Simulation summary

We ran r2SCANh on Ca7Ag16ZnSe16 in Cm (treated as non-magnetic) and found that its mean atomic volume is 23.2 Å³ per atom.

When CrPd12Pt3 in P4/mmm is calculated with r2SCAN, the mean atomic volume is 14.9 Å³ per atom.

We ran r2SCAN on Ti2IrPtCu2Al2 in P-4m2 and found that its mean atomic volume is 14.1 Å³ per atom.

When Rb2PtCl2F4 in I4/mmm is calculated with r2SCAN, the mean atomic volume is 20.6 Å³ per atom.

When Cs3H2F in Cmcm is calculated with PBEsol+D3, the mean atomic volume is 28.0 Å³ per atom.

We ran PBEsol on PuIn2 in Cmmm (+2.25% biaxial strain parallel to (100)) (remark: not the ground state) and found that its mean atomic volume is 24.1 Å³ per atom.

When NbS2 in P63mc is calculated with rev-vdW-DF2, the mean atomic volume is 19.4 Å³ per atom.

When Hf2CuIn in P4/mmm is calculated with r2SCAN, the mean atomic volume is 18.9 Å³ per atom.